Calculated properties

Calculations on orthorhombic RhLaSi2 in Cmcm with PBEsol yield a volume of the unit cell (Z = 4) of 301.0 Å³.

Calculations on triclinic WU3Tl2O12 in P-1 with r²SCAN+U yield a cell volume V of 338.4 Å³ and a number of formula units Z of 1.

Calculations on WSiC2 in Pm with SevenNet-l3i5 (machine-learned potential) yield a volume of the unit cell of 233.1 Å³ and a number of formula units Z of 5.

Calculations on orthorhombic RhPO4 in Imma with r2SCAN yield a conventional cell volume (Z = 12) of 879.8 Å³.

Calculations on monoclinic RhTlK2F6 in Pc with PBEsol yield a volume of the unit cell (20 atoms) of 340.8 Å³.

With LDA, we obtain for tetragonal NiGeO2 in P4/nmm a unit cell volume (Z = 2) of 92.39 Å³.

Calculations on trigonal ZnHgSe2 in P3m1 with PET-OMAD-S (machine-learned potential) yield a unit cell volume of 101.7 Å³ and a number of formula units Z of 1.

With PET-OMAD-S (machine-learned potential), we obtain for tetragonal SnSi9 in I-4 a unit cell volume (20 atoms) of 423.5 Å³.

Calculations on hexagonal HfN in P63/mmc with PET-MAD-S 1.6 (machine-learned potential) yield a unit cell volume of 45.99 Å³ and a number of atoms in the cell of 4.

With PET-OMAD-S (machine-learned potential), we obtain for monoclinic Au4Sc2YLaSi4 in C2/m a conventional cell volume of 462.5 Å³ and a number of atoms in the cell of 24.

Calculations on rhombohedral In3S2 in R-3m with PET-OMat-S (machine-learned potential) yield a cell volume V (hexagonal axes, 15 atoms) of 384.2 Å³ and a volume per atom of 25.61 Å³.

With r²SCAN+U, we obtain for CaUNbO6 in P-31c a unit cell volume (Z = 2) of 257.8 Å³.